* Heusler MnPd2Sn: r2SCAN conventional cell volume (Z = 4) 261.0 Å³
* AgCu2Sn in P-6m2: rev-vdW-DF2 conventional cell volume 74.42 Å³, number of atoms in the cell 4, volume per atom 18.61 Å³